Computed values

CrV3 (P4/mmm)
functional: MACE-MPA-0 (machine-learned potential)
volume of the conventional unit cell (Z = 1): 51.27 Å³
volume per atom: 12.82 Å³

Mo7Ta (P4/mmm)
functional: DFT (PBEsol)
conventional cell volume: 124.6 Å³
number of atoms in the cell: 8
volume per atom: 15.57 Å³

NaScSn (P4/nmm)
functional: r2SCAN meta-GGA
conventional cell volume: 183.7 Å³
number of atoms in the cell: 6
volume per atom: 30.61 Å³

Fe3InC (Pm-3m)
functional: DFT (PBEsol)
cell volume: 55.27 Å³
number of formula units Z: 1
volume per atom: 11.05 Å³